{"formula": "AcIBr2", "sg": "Cmcm", "xc": "r²SCAN+rVV10", "barycentre of the filled part of the Br 4p band referenced to the valence band edge Ev [eV]": -2.27}
{"formula": "Rb2AsI5", "sg": "I4mm", "xc": "r²SCAN+rVV10", "barycentre of the filled part of the I 5p band referenced to the valence band edge Ev [eV]": -1.33}
{"formula": "K4CoP2S8", "sg": "P-1", "xc": "r²SCAN+rVV10", "barycentre of the filled part of the S 3p band referenced to the valence band edge Ev [eV]": -2.97}
{"formula": "Cs2TlTiCl6", "sg": "P-1", "xc": "r²SCAN+U+rVV10", "barycentre of the filled part of the Ti 3d band referenced to the valence band edge Ev [eV]": -2.53, "3p orbital population per Cl atom (occupied states)": 5.6, "barycentre of the filled part of the Cl 3p band referenced to the valence band edge Ev [eV]": -2.98}
{"formula": "CsNpCl6", "sg": "R-3m", "xc": "r²SCAN+U", "barycentre of the filled part of the Cl 3p band referenced to the valence band edge Ev [eV]": -1.47}
{"formula": "RbNaZrTe3", "sg": "C2/c", "xc": "r²SCAN+rVV10", "barycentre of the filled part of the Te 5p band referenced to the valence band edge Ev [eV]": -1.90}
{"formula": "Ba2TeSe4", "sg": "P21/m", "xc": "r²SCAN+rVV10", "barycentre of the filled part of the Se 4p band referenced to the valence band edge Ev [eV]": -1.72}
{"formula": "TlZnSnBr5", "sg": "C2/c", "xc": "r²SCAN+rVV10", "barycentre of the filled part of the Sn 5s band referenced to the valence band edge Ev [eV]": -5.05, "5p orbital population per Sn atom (occupied states)": 1.4, "4p orbital population per Br atom (occupied states)": 5.5, "barycentre of the filled part of the Br 4p band referenced to the valence band edge Ev [eV]": -2.47}
{"formula": "RbBa2PuI8", "sg": "P2/m", "xc": "r²SCAN+U", "barycentre of the filled part of the Pu 5f band referenced to the valence band edge Ev [eV]": -0.81, "5p orbital population per I atom (occupied states)": 5.6, "barycentre of the filled part of the I 5p band referenced to the valence band edge Ev [eV]": -1.10}
{"formula": "Cu2MgSiSe3S", "sg": "Cm", "xc": "r2SCAN", "barycentre of the filled part of the S 3p band referenced to the valence band edge Ev [eV]": -4.33}
{"formula": "Mn2TeS6", "sg": "C2/m", "xc": "r²SCAN+rVV10", "barycentre of the filled part of the S 3p band referenced to the valence band edge Ev [eV]": -3.44}
{"formula": "MgSn2Te3", "sg": "Fddd", "xc": "r²SCAN+rVV10", "barycentre of the filled part of the Te 5p band referenced to the valence band edge Ev [eV]": -2.88}
{"formula": "Rb2SeBr4Cl2", "sg": "I4/mmm", "xc": "r²SCAN+rVV10", "barycentre of the filled part of the Cl 3p band referenced to the valence band edge Ev [eV]": -1.84}
{"formula": "K2GeP2", "sg": "Ibam", "xc": "r²SCAN+rVV10", "barycentre of the filled part of the P 3p band referenced to the valence band edge Ev [eV]": -1.91}
{"formula": "CaIn2As2", "sg": "P63/mmc", "xc": "r²SCAN+rVV10", "barycentre of the filled part of the As 4p band referenced to the valence band edge Ev [eV]": -3.12}
{"formula": "Ba3InAs3", "sg": "Pnma", "xc": "r²SCAN+rVV10", "barycentre of the filled part of the As 4s band referenced to the valence band edge Ev [eV]": -9.48, "4p orbital population per As atom (occupied states)": 4.5, "barycentre of the filled part of the As 4p band referenced to the valence band edge Ev [eV]": -1.31}
{"formula": "KTlGa2Cl8", "sg": "R-3", "xc": "r²SCAN+rVV10", "barycentre of the filled part of the Ga 4s band referenced to the valence band edge Ev [eV]": -7.39, "4p orbital population per Ga atom (occupied states)": 1.5, "3p orbital population per Cl atom (occupied states)": 5.4, "barycentre of the filled part of the Cl 3p band referenced to the valence band edge Ev [eV]": -1.15}
{"formula": "LaSiP3", "sg": "Pna2_1", "xc": "r2SCAN", "barycentre of the filled part of the P 3p band referenced to the valence band edge Ev [eV]": -2.87}
{"formula": "KCuZrTeSe2", "sg": "Cmcm", "xc": "r²SCAN+rVV10", "barycentre of the filled part of the Te 5s band referenced to the valence band edge Ev [eV]": -11.85, "5p orbital population per Te atom (occupied states)": 4.7, "barycentre of the filled part of the Te 5p band referenced to the valence band edge Ev [eV]": -3.34, "4p orbital population per Se atom (occupied states)": 4.8, "barycentre of the filled part of the Se 4p band referenced to the valence band edge Ev [eV]": -3.61}
{"formula": "Ag3UI2Br6", "sg": "C2/m", "xc": "r²SCAN+U", "barycentre of the filled part of the I 5p band referenced to the valence band edge Ev [eV]": -1.71, "4p orbital population per Br atom (occupied states)": 5.2, "barycentre of the filled part of the Br 4p band referenced to the valence band edge Ev [eV]": -2.71}
{"formula": "Cu2MgSiSeS3", "sg": "Cm", "xc": "r2SCAN", "barycentre of the filled part of the S 3p band referenced to the valence band edge Ev [eV]": -4.19}
{"formula": "CsLuZnTe2Se", "sg": "Cmcm", "xc": "r²SCAN+rVV10", "barycentre of the filled part of the Zn 3d band referenced to the valence band edge Ev [eV]": -6.98, "5s orbital population per Te atom (occupied states)": 1.8, "barycentre of the filled part of the Te 5s band referenced to the valence band edge Ev [eV]": -10.59, "5p orbital population per Te atom (occupied states)": 4.8, "barycentre of the filled part of the Te 5p band referenced to the valence band edge Ev [eV]": -1.84, "4p orbital population per Se atom (occupied states)": 5.0}
{"formula": "RbTlHg2Cl8", "sg": "P-1", "xc": "r²SCAN+rVV10", "barycentre of the filled part of the Hg 5d band referenced to the valence band edge Ev [eV]": -5.40, "3p orbital population per Cl atom (occupied states)": 5.5, "barycentre of the filled part of the Cl 3p band referenced to the valence band edge Ev [eV]": -1.44}
{"formula": "Rb3Sr2NpSe6", "sg": "C2/m", "xc": "r²SCAN+rVV10", "barycentre of the filled part of the Se 4p band referenced to the valence band edge Ev [eV]": -1.27}
{"formula": "Rb2Ag2ThTe4", "sg": "C2/m", "xc": "r²SCAN+rVV10", "barycentre of the filled part of the Th 5f band referenced to the valence band edge Ev [eV]": -1.41, "5s orbital population per Te atom (occupied states)": 1.8, "barycentre of the filled part of the Te 5s band referenced to the valence band edge Ev [eV]": -10.73, "5p orbital population per Te atom (occupied states)": 4.8, "barycentre of the filled part of the Te 5p band referenced to the valence band edge Ev [eV]": -2.23}
{"formula": "Rb2UBr6", "sg": "Fm-3m", "xc": "r²SCAN+U", "barycentre of the filled part of the Br 4p band referenced to the valence band edge Ev [eV]": -2.03}
{"formula": "Ag2ThBr6", "sg": "Pnnm", "xc": "r²SCAN+rVV10", "barycentre of the filled part of the Br 4p band referenced to the valence band edge Ev [eV]": -2.41}
{"formula": "Y4Te2SeS4", "sg": "C2/m", "xc": "r²SCAN+rVV10", "barycentre of the filled part of the Se 4p band referenced to the valence band edge Ev [eV]": -1.85, "3p orbital population per S atom (occupied states)": 4.7, "barycentre of the filled part of the S 3p band referenced to the valence band edge Ev [eV]": -2.14}
{"formula": "NaSn2VCl8", "sg": "P2/m", "xc": "r²SCAN+U+rVV10", "barycentre of the filled part of the Cl 3p band referenced to the valence band edge Ev [eV]": -2.78}
{"formula": "TlCdScTe3", "sg": "P2_1/m", "xc": "r²SCAN+rVV10", "barycentre of the filled part of the Sc 3d band referenced to the valence band edge Ev [eV]": -2.21, "5s orbital population per Te atom (occupied states)": 1.8, "barycentre of the filled part of the Te 5s band referenced to the valence band edge Ev [eV]": -10.99, "5p orbital population per Te atom (occupied states)": 4.7, "barycentre of the filled part of the Te 5p band referenced to the valence band edge Ev [eV]": -2.33}
{"formula": "RbCdScSe3", "sg": "P2_1/m", "xc": "r²SCAN+rVV10", "barycentre of the filled part of the Se 4p band referenced to the valence band edge Ev [eV]": -1.85}